Simulation summary

crystal & space group & theory & remark & result \\
\hline
Ga5AlAs6 (gallium aluminum arsenide) & C222 & PET-OMat-S (machine-learned potential) & - & unit cell volume (24 atoms) 570.7 Å³ \\
Ra6SbAs2 & C2/m & r2SCAN+D4 & - & unit cell volume 1081 Å³; number of atoms in the cell 18; volume per atom 60.07 Å³ \\
Cd2Zn2SeTe3 & P-4m2 & MACE-MPA-0 (machine-learned potential) & - & unit cell volume 251.5 Å³; number of formula units Z 1 \\
Ba2TeCl2 & P-3m1 & r²SCAN & - & cell volume 186.9 Å³; number of formula units Z 1 \\
ordered V5Sn1.5Si1.5 & P-62m & r²SCAN & - & volume of the conventional unit cell (16 atoms) 239.2 Å³ \\
MnCo2Pd4Pt & Fmm2 & GGA-PBEsol & - & cell volume V 437.0 Å³; number of formula units Z 4 \\
TaRu2Al intermetallic & P4/mmm & r²SCAN & - & unit-cell volume (Z = 1) 58.06 Å³ \\
PSe2 & C2 & r2SCAN+D4 & - & cell volume V 641.6 Å³; number of atoms in the cell 24 \\
Zn2GeSe4 & I-4 & HSE & - & volume of the unit cell 338.8 Å³; number of formula units Z 2 \\
SrZn2Al2Ge2 (strontium zinc aluminum germanide) & R-3m & r²SCAN & - & cell volume V (hexagonal axes, 21 atoms) 439.3 Å³ \\
MgLaPt2P2 (magnesium lanthanum platinum phosphide) & P-3m1 & r²SCAN & - & unit cell volume (Z = 1) 113.1 Å³ \\
BeGaAsTe & R3m & r2SCAN+rVV10 & - & unit-cell volume (hexagonal axes, Z = 3) 270.4 Å³ \\
In3Al3N5P & P3m1 & PET-MAD-S 1.6 (machine-learned potential) & - & volume of the unit cell (Z = 1) 172.2 Å³ \\
Sn2PbSi & Pmm2 & GGA-PBE & - & cell volume V 135.9 Å³; number of atoms in the cell 4 \\
MnF6 (manganese fluoride) & R-3 & rVV10 & - & conventional cell volume (hexagonal axes, Z = 3) 251.1 Å³ \\
K2In2GeO6 & C2/m & r²SCAN & - & volume of the conventional unit cell (22 atoms) 319.9 Å³ \\
MoPd3 intermetallic & I4/mmm & GGA-PBEsol & - & unit-cell volume (8 atoms) 116.1 Å³ \\
Si2BGe & C2/m & r²SCAN & doubtful: a label or description may not fit the structure that was computed & unit-cell volume 141.6 Å³; number of formula units Z 2 \\
Sr2Cu2O5 & P4/mmm & GGA-PBEsol & - & cell volume V 109.5 Å³; number of atoms in the cell 9 \\
LiO & Immm & GGA-PBEsol & - & unit cell volume (8 atoms) 67.83 Å³ \\
ZrTa3Al2 intermetallic & Fmm2 & r²SCAN & - & cell volume 429.2 Å³; number of atoms in the cell 24 \\
Rh7Co & Fm-3m & optB86b-vdW & not the ground state & unit cell volume 431.4 Å³; number of formula units Z 4 \\
CSi5 & P-3m1 & GGA-PBEsol & - & conventional cell volume (12 atoms) 198.3 Å³ \\
Cu2MnSe4 (copper manganese selenide) & I-42d & r²SCAN & - & cell volume (28 atoms) 637.3 Å³ \\